Formula, Space group, Functional, ΔE_f [eV per atom]
Au1 Fe1 V1, I4mm, DFT-r2SCAN, -0.1